DFT results

With r²SCAN+rVV10 with HSE06 band edges, we obtain for sodium substituting for barium in rock salt barium telluride (Fm-3m, cubic) (remark: further charges may be stable) a zero-phonon energy for electron capture at a centre of charge 0 of 2.01 eV, a Franck-Condon shift dFC for capture of an electron by a center of charge 0 of 0.30 eV, a mean phonon energy Eph for capture of an electron by the 0 charge state of 14 meV, a Huang–Rhys factor (lower bound) for electron capture in the 0 charge state of 21.9, a configuration-coordinate crossing-point barrier for electron capture by the 0 charge state of 2.47 eV and a luminescence band maximum for radiative capture of an electron by the defect with charge 0 of 1.71 eV.
Calculations on interstitial S in AgCu2PS4 (Pmn21) with r²SCAN with HSE06 band edges yield a zero-phonon line energy E_ZPL for capture of a hole by the defect with charge -2 of 1.77 eV, an E_rel (h⁺ capture at q = -2) of 0.21 eV, a ⟨ħω⟩ (h⁺ capture, initial q = -2) of 29 meV, a S (Huang–Rhys, lower bound) for h⁺ capture at q = -2 of 7.1, a classical barrier for nonradiative hole capture in charge state -2 of 2.98 eV and an Eem (radiative h⁺ capture, initial charge -2) of 1.56 eV.
With r²SCAN+rVV10 with HSE06 band edges, we obtain for iron substituting for strontium in BiSr₄I₅ (C2/m, monoclinic) (site 4i at 0.5 0 0.76) a zero-phonon line energy E_ZPL for capture of a hole by the defect with charge -1 of 1.32 eV, an E_rel (h⁺ capture at q = -1) of 0.35 eV, a ⟨ħω⟩ (h⁺ capture, initial q = -1) of 16 meV, a S (Huang–Rhys, lower bound) for h⁺ capture at q = -1 of 21.9, a classical barrier for nonradiative hole capture in charge state -1 of 0.67 eV and an Eem (radiative h⁺ capture, initial charge -1) of 0.97 eV.
Calculations on molybdenum on the yttrium site in yttrium molybdate (P-42₁m, tetragonal) with r²SCAN with HSE06 band edges yield a zero-phonon energy for electron capture at a centre of charge +2 of 3.03 eV, a Franck-Condon shift dFC for capture of an electron by a center of charge +2 of 0.66 eV, a mean phonon energy Eph for capture of an electron by the +2 charge state of 96 meV, a Huang–Rhys factor (lower bound) for electron capture in the +2 charge state of 6.9, a configuration-coordinate crossing-point barrier for electron capture by the +2 charge state of 2.10 eV and a luminescence band maximum for radiative capture of an electron by the defect with charge +2 of 2.37 eV.
With r²SCAN with HSE06 band edges, we obtain for Nb on Zr's site in CaZrV2O8 (I-4m2) a zero-phonon line energy E_ZPL for capture of a hole by the defect with charge 0 of 3.14 eV, an E_rel (h⁺ capture at q = 0) of 0.50 eV, a ⟨ħω⟩ (h⁺ capture, initial q = 0) of 96 meV, a S (Huang–Rhys, lower bound) for h⁺ capture at q = 0 of 5.1, a classical barrier for nonradiative hole capture in charge state 0 of 3.53 eV and an Eem (radiative h⁺ capture, initial charge 0) of 2.65 eV.
Calculations on a calcium self-interstitial in Ti₃Ca₂O₈ (C2/m, monoclinic) with r²SCAN with HSE06 band edges (remark: further charges may be stable) yield a zero-phonon line energy E_ZPL for capture of a hole by the defect with charge +1 of 3.65 eV, an E_rel (h⁺ capture at q = +1) of 0.89 eV, a ⟨ħω⟩ (h⁺ capture, initial q = +1) of 71 meV, a S (Huang–Rhys, lower bound) for h⁺ capture at q = +1 of 12.6, a classical barrier for nonradiative hole capture in charge state +1 of 2.11 eV and an Eem (radiative h⁺ capture, initial charge +1) of 2.75 eV.
Calculations on oxygen substituting for fluorine in Zn₃Ag₂F₈ (C2/m, monoclinic) (site 4i at 0.1 0 0.67) with r²SCAN with HSE06 band edges (remark: further charges may be stable) yield a zero-phonon energy for electron capture at a centre of charge 0 of 1.58 eV, a Franck-Condon shift dFC for capture of an electron by a center of charge 0 of 0.94 eV, a mean phonon energy Eph for capture of an electron by the 0 charge state of 44 meV, a Huang–Rhys factor (lower bound) for electron capture in the 0 charge state of 21.5, a configuration-coordinate crossing-point barrier for electron capture by the 0 charge state of 0.11 eV and a luminescence band maximum for radiative capture of an electron by the defect with charge 0 of 0.63 eV.
With r²SCAN with HSE06 band edges, we obtain for S on F's site in CaF2 (Pnma) (site 4c at 0.48 0.25 0.84) (remark: further charges may be stable) a zero-phonon energy for electron capture at a centre of charge 0 of 5.37 eV, a Franck-Condon shift dFC for capture of an electron by a center of charge 0 of 1.43 eV, a mean phonon energy Eph for capture of an electron by the 0 charge state of 48 meV, a Huang–Rhys factor (lower bound) for electron capture in the 0 charge state of 29.8, a configuration-coordinate crossing-point barrier for electron capture by the 0 charge state of 2.70 eV and a luminescence band maximum for radiative capture of an electron by the defect with charge 0 of 3.94 eV.
Calculations on Mg on Si's site in MgSiO3 (Pbca) (site 8c at 0.2 0.03 0.84) with r²SCAN with HSE06 band edges yield a zero-phonon energy for electron capture at a centre of charge -1 of 3.77 eV, a Franck-Condon shift dFC for capture of an electron by a center of charge -1 of 1.29 eV, a mean phonon energy Eph for capture of an electron by the -1 charge state of 74 meV, a Huang–Rhys factor (lower bound) for electron capture in the -1 charge state of 17.3, a configuration-coordinate crossing-point barrier for electron capture by the -1 charge state of 1.19 eV and a luminescence band maximum for radiative capture of an electron by the defect with charge -1 of 2.47 eV.
With r²SCAN with HSE06 band edges, we obtain for palladium substituting for zirconium in t-zirconia a zero-phonon energy for electron capture at a centre of charge 0 of 2.94 eV, a Franck-Condon shift dFC for capture of an electron by a center of charge 0 of 1.32 eV, a mean phonon energy Eph for capture of an electron by the 0 charge state of 61 meV, a Huang–Rhys factor (lower bound) for electron capture in the 0 charge state of 21.6, a configuration-coordinate crossing-point barrier for electron capture by the 0 charge state of 0.50 eV and a luminescence band maximum for radiative capture of an electron by the defect with charge 0 of 1.62 eV.
With r²SCAN with HSE06 band edges, we obtain for nitrogen substituting for oxygen in P₂Te₂O₉ (Cc, monoclinic) (site 4a at 0.48 0.11 0.39) a zero-phonon energy for electron capture at a centre of charge 0 of 3.27 eV, a Franck-Condon shift dFC for capture of an electron by a center of charge 0 of 1.41 eV, a mean phonon energy Eph for capture of an electron by the 0 charge state of 57 meV, a Huang–Rhys factor (lower bound) for electron capture in the 0 charge state of 24.6, a configuration-coordinate crossing-point barrier for electron capture by the 0 charge state of 0.61 eV and a luminescence band maximum for radiative capture of an electron by the defect with charge 0 of 1.86 eV.
With r²SCAN with HSE06 band edges, we obtain for chromium substituting for silver in silver metasilicate (P2₁2₁2₁, orthorhombic) (site 4a at 0.1 0.13 0.62) (remark: further charges may be stable) a zero-phonon line energy E_ZPL for capture of a hole by the defect with charge +1 of 1.04 eV and a classical barrier for nonradiative hole capture in charge state +1 of 0.03 eV.
With r²SCAN with HSE06 band edges, we obtain for nickel substituting for aluminum in AlHg₂AgS₄ (I-42m, tetragonal) (remark: further charges may be stable) a zero-phonon line energy E_ZPL for capture of a hole by the defect with charge -1 of 1.01 eV, an E_rel (h⁺ capture at q = -1) of 0.25 eV, a ⟨ħω⟩ (h⁺ capture, initial q = -1) of 25 meV, a S (Huang–Rhys, lower bound) for h⁺ capture at q = -1 of 10.0, a classical barrier for nonradiative hole capture in charge state -1 of 0.59 eV and an Eem (radiative h⁺ capture, initial charge -1) of 0.76 eV.
Calculations on nickel substituting for platinum in PtOF₂ (Pca2₁, orthorhombic) with r²SCAN+rVV10 with HSE06 band edges (remark: further charges may be stable) yield a zero-phonon energy for electron capture at a centre of charge 0 of 1.34 eV, a Franck-Condon shift dFC for capture of an electron by a center of charge 0 of 0.23 eV, a mean phonon energy Eph for capture of an electron by the 0 charge state of 41 meV, a Huang–Rhys factor (lower bound) for electron capture in the 0 charge state of 5.7, a configuration-coordinate crossing-point barrier for electron capture by the 0 charge state of 1.31 eV and a luminescence band maximum for radiative capture of an electron by the defect with charge 0 of 1.10 eV.
With DD-RSH-CAM, we obtain for vanadium substituting for silicon in sinoite (disilicon dinitride oxide) a zero-phonon energy for electron capture at a centre of charge 0 of 4.30 eV, a Franck-Condon shift dFC for capture of an electron by a center of charge 0 of 1.02 eV, a mean phonon energy Eph for capture of an electron by the 0 charge state of 121 meV, a Huang–Rhys factor (lower bound) for electron capture in the 0 charge state of 8.4, a configuration-coordinate crossing-point barrier for electron capture by the 0 charge state of 2.64 eV and a luminescence band maximum for radiative capture of an electron by the defect with charge 0 of 3.28 eV.
Calculations on V on Al's site in Al2GeSe (I-42d) with r²SCAN with HSE06 band edges yield a zero-phonon line energy E_ZPL for capture of a hole by the defect with charge -1 of 1.56 eV, an E_rel (h⁺ capture at q = -1) of 0.34 eV, a ⟨ħω⟩ (h⁺ capture, initial q = -1) of 19 meV, a S (Huang–Rhys, lower bound) for h⁺ capture at q = -1 of 17.9, a classical barrier for nonradiative hole capture in charge state -1 of 1.08 eV and an Eem (radiative h⁺ capture, initial charge -1) of 1.21 eV.
With r²SCAN+rVV10 with HSE06 band edges, we obtain for chlorine substituting for sulfur in stibnite antimony trisulfide (site 4c at 0.38 0.25 0.56) a zero-phonon line energy E_ZPL for capture of a hole by the defect with charge -1 of 1.09 eV, an E_rel (h⁺ capture at q = -1) of 0.71 eV, a ⟨ħω⟩ (h⁺ capture, initial q = -1) of 11 meV, a S (Huang–Rhys, lower bound) for h⁺ capture at q = -1 of 62.6 and a classical barrier for nonradiative hole capture in charge state -1 of 0.05 eV.
With r²SCAN+rVV10 with HSE06 band edges, we obtain for a missing phosphorus atom in AgP₁₅ (P-1, triclinic) (site 2i at 0.37 0.55 0.63) (remark: further charges may be stable) a zero-phonon line energy E_ZPL for capture of a hole by the defect with charge -1 of 0.94 eV, an E_rel (h⁺ capture at q = -1) of 0.17 eV, a ⟨ħω⟩ (h⁺ capture, initial q = -1) of 23 meV, a S (Huang–Rhys, lower bound) for h⁺ capture at q = -1 of 7.4, a classical barrier for nonradiative hole capture in charge state -1 of 0.85 eV and an Eem (radiative h⁺ capture, initial charge -1) of 0.77 eV.
With r²SCAN with HSE06 band edges, we obtain for bismuth substituting for lead in lead tetraborate (Pmn2₁, orthorhombic) (remark: further charges may be stable) a zero-phonon line energy E_ZPL for capture of a hole by the defect with charge 0 of 4.28 eV, an E_rel (h⁺ capture at q = 0) of 1.08 eV, a ⟨ħω⟩ (h⁺ capture, initial q = 0) of 78 meV, a S (Huang–Rhys, lower bound) for h⁺ capture at q = 0 of 13.8, a classical barrier for nonradiative hole capture in charge state 0 of 2.36 eV and an Eem (radiative h⁺ capture, initial charge 0) of 3.20 eV.
Calculations on a missing oxygen atom in tetragonal terbium phosphate with r²SCAN with HSE06 band edges (remark: further charges may be stable) yield a zero-phonon energy for electron capture at a centre of charge +2 of 4.90 eV, a Franck-Condon shift dFC for capture of an electron by a center of charge +2 of 3.07 eV, a mean phonon energy Eph for capture of an electron by the +2 charge state of 26 meV, a Huang–Rhys factor (lower bound) for electron capture in the +2 charge state of 119.4, a configuration-coordinate crossing-point barrier for electron capture by the +2 charge state of 0.27 eV and a luminescence band maximum for radiative capture of an electron by the defect with charge +2 of 1.83 eV.
Calculations on aluminum substituting for tin in SnMg₄Se₆ (Cc, monoclinic) with r²SCAN+rVV10 with HSE06 band edges yield a zero-phonon energy for electron capture at a centre of charge 0 of 1.68 eV, a Franck-Condon shift dFC for capture of an electron by a center of charge 0 of 0.78 eV, a mean phonon energy Eph for capture of an electron by the 0 charge state of 25 meV, a Huang–Rhys factor (lower bound) for electron capture in the 0 charge state of 31.5, a configuration-coordinate crossing-point barrier for electron capture by the 0 charge state of 0.26 eV and a luminescence band maximum for radiative capture of an electron by the defect with charge 0 of 0.90 eV.
Calculations on lithium substituting for magnesium in 1:2 ordered perovskite barium magnesium tantalate with r²SCAN with HSE06 band edges yield a zero-phonon energy for electron capture at a centre of charge 0 of 4.19 eV, a Franck-Condon shift dFC for capture of an electron by a center of charge 0 of 1.28 eV, a mean phonon energy Eph for capture of an electron by the 0 charge state of 52 meV, a Huang–Rhys factor (lower bound) for electron capture in the 0 charge state of 24.6, a configuration-coordinate crossing-point barrier for electron capture by the 0 charge state of 1.65 eV and a luminescence band maximum for radiative capture of an electron by the defect with charge 0 of 2.91 eV.
Calculations on fluorine substituting for selenium in Cd₄TeSeS₂ (I-42m, tetragonal) with r²SCAN+rVV10 with HSE06 band edges yield a zero-phonon line energy E_ZPL for capture of a hole by the defect with charge -1 of 1.18 eV, an E_rel (h⁺ capture at q = -1) of 0.48 eV, a ⟨ħω⟩ (h⁺ capture, initial q = -1) of 19 meV, a S (Huang–Rhys, lower bound) for h⁺ capture at q = -1 of 25.1, a classical barrier for nonradiative hole capture in charge state -1 of 0.26 eV and an Eem (radiative h⁺ capture, initial charge -1) of 0.70 eV.
Calculations on S on F's site in GaAlF6 (R-3) with r²SCAN with HSE06 band edges (remark: further charges may be stable) yield a zero-phonon line energy E_ZPL for capture of a hole by the defect with charge -1 of 6.04 eV, an E_rel (h⁺ capture at q = -1) of 1.46 eV, a ⟨ħω⟩ (h⁺ capture, initial q = -1) of 58 meV, a S (Huang–Rhys, lower bound) for h⁺ capture at q = -1 of 25.1, a classical barrier for nonradiative hole capture in charge state -1 of 3.58 eV and an Eem (radiative h⁺ capture, initial charge -1) of 4.58 eV.